DFT results

Task: estimate the HSE06 result for interstitial Pt in amorphous La2O3 (mean over sites) (remark: this method missed its lab check; a learned potential made the glass; often inside a band).
Answer: vertical level above valence band (charge +3 to +4) -0.42 eV, vertical level below conduction band (charge +3 to +4) 5.19 eV, vertical level above valence band (charge +2 to +3) 0.01 eV and vertical level below conduction band (charge +2 to +3) 4.76 eV

Q: What does r2SCAN give for PaH2Te (Pmmn)?
A: The permittivity at 633 nm (ε1) is 16 and the permittivity at 633 nm (ε2) is 3.8.

Task: estimate the r2SCAN result for orthorhombic Al3Ni4Y2 (Cmce).
Answer: width of hyperbolic range 0.00 eV and mean interband ε2 from 800 to 2500 nm 40

Task: estimate the SevenNet-l3i5 (machine-learned potential) result for Cu4BP (P4/mmm).
Answer: volume 11.9 Å³/atom